Calculated properties

Pr$_{24}$Mg$_7$Pt (P4/mmm, No. 123)
functional: r²SCAN
cell volume V (Z = 1): 1023 Å³
volume per atom: 31.97 Å³

LiNaO (P4/nmm)
functional: HSE
cell volume V: 73.86 Å³
number of formula units Z: 2

PbSi$_7$ (Pm, No. 6)
functional: GGA-PBEsol
cell volume V (Z = 1): 175.3 Å³

arsenopyrite-type CoSb$_2$
functional: MACE-MPA-0 (machine-learned potential)
cell volume V (Z = 4): 246.2 Å³

Ba$_2$TiPbO$_6$ (P4/mmm, No. 123)
functional: SevenNet-l3i5 (machine-learned potential)
cell volume V (10 atoms): 147.9 Å³
volume per atom: 14.79 Å³

La$_7$YO$_{12}$ (Pm, No. 6)
functional: HSE
cell volume V: 308.6 Å³
number of atoms in the cell: 20
volume per atom: 15.43 Å³

struvite-type TlMgAsO$_4$·6H$_2$O
functional: r2SCAN+rVV10
cell volume V: 479.0 Å³
number of formula units Z: 2
volume per atom: 9.580 Å³

CsBeSbSe$_3$ (P2$_1$/c, No. 14)
functional: r2SCAN+rVV10
cell volume V: 739.7 Å³
number of atoms in the cell: 24

TiSnTe$_4$ (I$\bar{4}$, No. 82)
functional: LDA
cell volume V (Z = 2): 395.4 Å³

PNCl$_2$ (Ama2, No. 40)
functional: rev-vdW-DF2
cell volume V (32 atoms): 711.7 Å³

Li$_5$Co$_2$Al$_3$ (P4/mmm, No. 123)
functional: GGA-PBE
cell volume V: 152.9 Å³
number of atoms in the cell: 10
volume per atom: 15.29 Å³

RhBe$_2$ (I4/mmm, No. 139)
functional: GGA-PBEsol
cell volume V (Z = 2): 58.44 Å³

Mg2Rh3Sn (Cmmm)
functional: r²SCAN
cell volume V (Z = 2): 183.7 Å³
volume per atom: 15.31 Å³

Na$_3$AgBr$_3$I (Pm$\bar{3}$m, No. 221)
functional: GGA-PBEsol
cell volume V (8 atoms): 211.5 Å³

Sc$_2$ZnSe (Cmcm, No. 63)
functional: GGA-PBEsol
cell volume V (16 atoms): 308.7 Å³

Nb$_3$Ir$_5$ (Amm2, No. 38)
functional: r²SCAN
cell volume V (16 atoms): 245.8 Å³

Zr5Cu2Ga (I4/mmm)
functional: r²SCAN
cell volume V (16 atoms): 301.1 Å³

double perovskite La$_2$FeCoO$_6$ (R$\bar{3}$, No. 148)
functional: HSE
cell volume V (hexagonal axes): 342.2 Å³
number of atoms in the cell: 30

Ca$_2$SnF$_8$ (C2/m, No. 12)
functional: SCAN+rVV10
cell volume V (Z = 2): 300.1 Å³

Sr3La(CN2)2F5 (Cm)
functional: r2SCAN+rVV10
cell volume V (Z = 2): 424.8 Å³
volume per atom: 14.16 Å³

CsY2TlSe4 (P-6m2)
functional: MS-B86bl
cell volume V (8 atoms): 253.4 Å³

Magnéli phase W$_{10}$O$_{29}$
functional: r2SCAN+D3
cell volume V: 1072 Å³
number of formula units Z: 2

CaZn (Pnma)
functional: optPBE-vdW
cell volume V (Z = 4): 212.0 Å³

La$_2$Ni$_3$MnGa$_4$ (P$\bar{4}$m2, No. 115)
functional: r²SCAN
cell volume V: 179.9 Å³
number of atoms in the cell: 10

TiTaInC (P6$_3$mc, No. 186)
functional: PET-OMat-S (machine-learned potential)
cell volume V: 123.8 Å³
number of formula units Z: 2

FePd$_6$Co (P4/mmm, No. 123)
functional: GGA-PBEsol
cell volume V (8 atoms): 110.7 Å³

NiWSe$_4$ (P2/c, No. 13)
functional: HSE
cell volume V: 224.8 Å³
number of atoms in the cell: 12

MnTcBr6 (P-31m)
functional: r2SCANh
cell volume V: 254.2 Å³
number of atoms in the cell: 8

Ni$_3$PdGe$_4$ (Pm, No. 6)
functional: GGA-PBEsol
cell volume V: 110.6 Å³
number of formula units Z: 1

CoFeBi$_2$O$_8$ (Cmmm, No. 65)
functional: r²SCAN
cell volume V (24 atoms): 279.5 Å³
volume per atom: 11.64 Å³

MnAl$_2$GeO$_6$ (R3, No. 146)
functional: HSE
cell volume V (hexagonal axes): 279.4 Å³
number of formula units Z: 3

CaNi$_2$Si (P6$_3$/mmc, No. 194)
functional: r²SCAN
cell volume V (Z = 2): 133.8 Å³